{"formula": "IrCaF6", "sg": "C2/m", "xc": "r2SCAN+rVV10", "Curie Weiss temperature [K]": -1.7}
{"formula": "Zn4CuHf5", "sg": "P4/mmm", "xc": "r2SCAN", "states at the Fermi level [per eV per atom]": 0.52}
{"formula": "Al2Au2Ag7", "sg": "C2/m", "xc": "r2SCAN", "nearest neighbours (Ag–Al) [Å]": 2.65, "nearest neighbours (Au–Al) [Å]": 2.66, "nearest neighbours (Ag–Ag) [Å]": 2.83}
{"formula": "C16H15NO5S", "sg": "P-1", "xc": "r2SCAN+rVV10", "volume [Å³ per atom]": 9.7}
{"formula": "AlCdSbSe", "sg": "R3m", "xc": "strained cells' levels (r2SCAN, without spin-orbit coupling)", "holes' deformation potential [eV]": 3.1}
{"formula": "RhLaMgGe2", "sg": "I-4m2", "xc": "r2SCAN", "remark": "doubtful", "Drude plasma energy (along c) [eV]": 3.177}
{"formula": "Ba2TiO4 (barium orthotitanate)", "sg": "I4/mmm", "case": "(001) surface", "xc": "r2SCAN", "surface energy [J/m²]": 0.42}
{"formula": "coesite (silicon dioxide)", "case": "Al on the Si site, at (0.22, 0.41, 0.46), Wyckoff 8f", "xc": "HSE06", "remark": "further charges may be stable", "transition level above valence band (0/-1) [eV]": 1.19, "transition level below conduction band (0/-1) [eV]": 6.51}
{"formula": "lime (CaO)", "case": "Y on the Ca site, under the most favorable growth conditions for the defect", "xc": "r2SCAN with HSE06 band edges", "remark": "further charges may be stable", "formation energy with Fermi level at valence band top (charge +1) [eV]": -4.43, "formation energy with Fermi level at valence band top (charge 0) [eV]": 0.85}
{"formula": "Pt12CuZn3", "sg": "P4/mmm", "xc": "r2SCAN", "electrons per atom (filled shells, Pt 5d)": 9.0, "band centre from the Fermi level (filled shells, Pt 5d) [eV]": -3.40, "electrons per atom (filled shells, Cu 3d)": 9.7, "band centre from the Fermi level (filled shells, Cu 3d) [eV]": -2.45, "electrons per atom (filled shells, Zn 3d)": 10, "band centre from the Fermi level (filled shells, Zn 3d) [eV]": -7.22}
{"formula": "Pd(001)–VB(101) interface", "xc": "r2SCAN+rVV10", "work of separation [J/m²]": 4.29, "work of adhesion (at most twice the metal's surface energy) [J/m²]": 4.20, "contact angle [degrees]": 0, "spacing [Å]": 1.55}
{"formula": "MgBeSi2As4", "sg": "I-4", "xc": "r2SCAN with spin–orbit coupling", "undoped conductivity over relaxation time (a, 900 K) [×10¹⁸ per Ω m s]": 0.0016, "undoped conductivity over relaxation time (c, 900 K) [×10¹⁸ per Ω m s]": 0.0013}
{"formula": "Ba3PuTi2O9", "sg": "P-3m1", "xc": "r2SCAN shifted to the HSE06 gap", "refractive index at long wavelengths": 2.17, "electronic permittivity": 4.71, "refractive index at 589 nm": 2.24, "birefringence at long wavelengths": 0.040, "birefringence at 589 nm": 0.057, "Abbe number": 21}
{"formula": "Cu3B6O12·H2O", "sg": "Fdd2", "xc": "r2SCAN+U", "mean Bader charge (Cu) [e]": 1.28, "mean Bader charge (H) [e]": 0.61, "mean Bader charge (B) [e]": 2.44, "mean Bader charge (O) [e]": -1.51}
{"formula": "Rb2YScSe4", "sg": "P2/m", "xc": "evGW@r2SCAN", "calculated band gap [eV]": 3.82}
{"formula": "SrCaO2H2Br2", "sg": "P3m1", "xc": "r2SCAN", "r2SCAN gap without the coupling [eV]": 5.12}
{"formula": "CuTaGeSi", "sg": "P4/nmm", "xc": "HSE06", "density of states within about 0.2 eV of the Fermi level [states/eV per atom]": 0.190, "shear modulus (Hill average) [GPa]": 95.96, "Young's modulus (Hill average) [GPa]": 241.9, "elastic constant C11 [GPa]": 284.3, "elastic constant C12 [GPa]": 130.8, "elastic constant C13 [GPa]": 109.6}
{"formula": "RuAu2Te3", "sg": "C2/c", "xc": "r2SCAN+rVV10", "density [g/cm³]": 10.78, "energy above competing phases [meV/atom]": 67, "cohesive energy [eV/atom]": 3.81, "states at Fermi level [per eV per atom]": 0.20}
{"formula": "Mn3Na2Br8", "sg": "R-3m", "xc": "r2SCAN+U+rVV10", "calculated band gap [eV]": 3.78}
{"formula": "RhFe2Mn3As3", "sg": "Amm2", "xc": "r2SCAN", "electrons per atom (filled shells, As 4s)": 1.6, "band centre from the Fermi level (filled shells, As 4s) [eV]": -12.76, "electrons per atom (filled shells, As 4p)": 3.9, "band centre from the Fermi level (filled shells, As 4p) [eV]": -5.15}
{"formula": "FeMnAs", "sg": "F-43m", "case": "(110) surface, 5.7-Å-thick slab", "xc": "PBEsol+DMFT", "largest lasting moment of a d shell in the paramagnet [μB]": 3.257, "largest instantaneous moment of a d shell [μB]": 3.478}
{"formula": "VB3", "sg": "C2/m", "case": "(001) surface, 11.0-Å-thick slab", "xc": "PET-OMat-S (machine-learned potential)", "surface energy [J/m²]": 3.12}
{"formula": "Ni5Ta", "sg": "P-62m", "case": "uniaxially strained by -3% along [0001]", "xc": "MACE-MPA-0 (machine-learned potential)", "lowest optical phonon at the zone centre (negative if imaginary) [cm⁻¹]": 134.1}
{"formula": "IrTl2NaCl6", "sg": "Fm-3m", "xc": "HSE06", "calculated least direct gap [eV]": 3.14, "calculated band gap with spin-orbit coupling [eV]": 2.89, "calculated least direct gap with spin-orbit coupling [eV]": 2.89}
{"formula": "La2MnIr3", "sg": "R-3m", "xc": "r2SCAN", "states at the Fermi level [per eV per atom]": 0.63}
{"formula": "La2RuIr3As4", "sg": "P-4m2", "xc": "r2SCAN", "remark": "metallic, and in good metals electrons carry most of the heat", "bulk over shear modulus": 2.30, "longitudinal sound speed [km/s]": 4.78, "transverse sound speed [km/s]": 2.51, "mean sound speed [km/s]": 2.80, "Debye temperature [K]": 315, "minimum lattice thermal conductivity [W/(m K)]": 0.78}
{"formula": "Cu2ZnSnSe4", "sg": "I-42m", "case": "+1% biaxial strain in the (110) plane", "xc": "HISS", "calculated smallest direct gap [eV]": 1.144, "energy relative to the unstrained cell [meV/atom]": 1.803, "mean in-plane stress, positive in tension [GPa]": 1.265, "expt.": "unstrained Cu2ZnSnSe4 (kesterite, I-4): band gap 1.0 eV (approximate value)"}
{"formula": "Ca2Ta2O7 (calcium pyrotantalate)", "sg": "Cmc2_1", "xc": "r2SCAN", "nearest neighbours (Ta–O) [Å]": 1.86, "nearest neighbours (Ca–O) [Å]": 2.32}
{"formula": "Ba2Ag3AuZn4", "sg": "P-4m2", "xc": "r2SCAN", "states at Fermi level with spin-orbit coupling [per eV per atom]": 0.42}
{"formula": "Au3Ag", "sg": "Cmmm", "xc": "r2SCAN", "volume [Å³ per atom]": 17.4}
{"formula": "Pd9Ni2Au", "sg": "P4/mmm", "xc": "r2SCAN", "density of states within about 0.4 eV of the Fermi level [states/eV per atom]": 1.168, "spin polarisation near the Fermi level [%]": -47.77, "largest spin moment on one atom [μB]": 1.122}
{"formula": "CoRh2TiO6", "sg": "R3", "xc": "r2SCAN+U and HSE06", "electronic permittivity": 7.02, "ionic permittivity": 8.48, "refractive index": 2.65, "birefringence": 0.002, "reflectance below the gap": 0.204, "electronic polarisability [Å³ per formula unit]": 16.6}